cesium nickel antimonide Cs<sub>2</sub>NiSb<sub>2</sub> in #63 by r2SCAN -> unit-cell volume 760.2 Å³, number of atoms in the cell 20
PtNiCuAl<sub>2</sub> intermetallic in #8 by EAM (force field) -> volume of the conventional unit cell (10 atoms) 146.4 Å³